Simulation summary

At the PBEsol+DMFT level, the (11-20) surface of Rh2CoAl (P3m1) (5.4 Å film) shows a largest lasting moment of a d shell in the paramagnet of 1.284 μB, a largest instantaneous moment of a d shell of 1.746 μB and a mass enhancement of the quasiparticles of 2.342.

At the PBEsol+DMFT level, a B_C center in Cr₅Ge₃C (P6₃/mcm) (25% B substitution) shows a largest lasting moment of a d shell in the paramagnet of 0.619 μB and a largest instantaneous moment of a d shell of 2.027 μB.

At the PBEsol+DMFT level, TaCo₄Ag (F-43m) shows a largest lasting moment of a d shell in the paramagnet of 0.416 μB and a largest instantaneous moment of a d shell of 1.489 μB.

According to PBEsol+DMFT, Hf₅Mn₄Cu (P4/mmm) (ε_[110] = -1.2%, uniaxial) has a largest lasting moment of a d shell in the paramagnet of 0.780 μB, a largest instantaneous moment of a d shell of 2.036 μB and a mass enhancement of the quasiparticles of 1.461.